1. Co2ZrP2 (No. 139): DFT (LDA) magnetic moment per atom 0.15 Bohr magnetons per atom
2. Pt3W (No. 221): DFT (r2SCAN) magnetic moment per atom 0.47 Bohr magnetons per atom